Computed values

At the Boltzmann equation in r²SCAN level, La$_3$ScO$_6$ (space group R$\bar{3}$) shows a share of the lattice thermal conductivity that is tunnelling between modes at 300 K by the Boltzmann equation in r2SCAN of 7.83 %, a ratio of the best direction's lattice thermal conductivity to the worst's at 300 K by the Boltzmann equation in r2SCAN of 1.14, a lattice thermal conductivity in its worst direction at 300 K by the Boltzmann equation in r2SCAN of 4.90 W/(m K), a mean width of the phonons, as a share of their frequency, at 300 K by the Boltzmann equation in r2SCAN of 2.72 %, a mean lattice thermal conductivity at 300 K by the Boltzmann equation in r2SCAN of 5.35 W/(m K) and a mean lattice thermal conductivity in r2SCAN at 300 K in grains of 20 nm of 1.99 W/(m K).
According to Boltzmann equation in r²SCAN+rVV10, CdSb$_2$ (space group P2$_1$/c) has a share of the lattice thermal conductivity that is tunnelling between modes at 300 K by the Boltzmann equation in r2SCAN of 4.00 %, a ratio of the best direction's lattice thermal conductivity to the worst's at 300 K by the Boltzmann equation in r2SCAN of 1.49, a lattice thermal conductivity in its worst direction at 300 K by the Boltzmann equation in r2SCAN of 2.17 W/(m K), a mean width of the phonons, as a share of their frequency, at 300 K by the Boltzmann equation in r2SCAN of 2.00 % and a mean lattice thermal conductivity at 300 K by the Boltzmann equation in r2SCAN of 2.60 W/(m K).
At the Boltzmann equation in r²SCAN+rVV10 level, Al$_2$SbP (space group I$\bar{4}$2d) shows a share of the lattice thermal conductivity that is tunnelling between modes at 300 K by the Boltzmann equation in r2SCAN of 0.47 %, a ratio of the best direction's lattice thermal conductivity to the worst's at 300 K by the Boltzmann equation in r2SCAN of 1.08, a lattice thermal conductivity in its worst direction at 300 K by the Boltzmann equation in r2SCAN of 30.18 W/(m K), a mean width of the phonons, as a share of their frequency, at 300 K by the Boltzmann equation in r2SCAN of 0.41 % and a mean lattice thermal conductivity in r2SCAN with dispersion forces at 300 K of 31.8 W/(m K).
According to Boltzmann equation in r²SCAN+rVV10, InGeS$_3$ (space group P$\bar{3}$1m) has a share of the lattice thermal conductivity that is tunnelling between modes at 300 K by the Boltzmann equation in r2SCAN of 3.05 %, a ratio of the best direction's lattice thermal conductivity to the worst's at 300 K by the Boltzmann equation in r2SCAN of 3.77, a lattice thermal conductivity in its worst direction at 300 K by the Boltzmann equation in r2SCAN of 1.91 W/(m K), a mean width of the phonons, as a share of their frequency, at 300 K by the Boltzmann equation in r2SCAN of 2.06 %, a mean lattice thermal conductivity at 300 K by the Boltzmann equation in r2SCAN of 5.44 W/(m K) and a mean lattice thermal conductivity in r2SCAN with dispersion forces at 300 K in grains of 20 nm of 1.7 W/(m K).
At the Boltzmann equation in r²SCAN+rVV10 level, LaCuTeS (space group P2$_1$/c) shows a share of the lattice thermal conductivity that is tunnelling between modes at 300 K by the Boltzmann equation in r2SCAN of 6.78 %, a ratio of the best direction's lattice thermal conductivity to the worst's at 300 K by the Boltzmann equation in r2SCAN of 1.59, a lattice thermal conductivity in its worst direction at 300 K by the Boltzmann equation in r2SCAN of 1.63 W/(m K), a mean width of the phonons, as a share of their frequency, at 300 K by the Boltzmann equation in r2SCAN of 2.03 % and a mean lattice thermal conductivity at 300 K by the Boltzmann equation in r2SCAN of 2.04 W/(m K).
At the Boltzmann equation in r²SCAN+rVV10 level, zinc-blende InP (space group F$\bar{4}$3m) shows a share of the lattice thermal conductivity that is tunnelling between modes at 300 K by the Boltzmann equation in r2SCAN of 0.40 %, a ratio of the best direction's lattice thermal conductivity to the worst's at 300 K by the Boltzmann equation in r2SCAN of 1.00, a lattice thermal conductivity in its worst direction at 300 K by the Boltzmann equation in r2SCAN of 70.79 W/(m K), a mean width of the phonons, as a share of their frequency, at 300 K by the Boltzmann equation in r2SCAN of 0.28 % and a mean lattice thermal conductivity in r2SCAN with dispersion forces at 300 K of 70.8 W/(m K). In experiments on it, the thermal conductivity is 70 W/(m K) (cubic).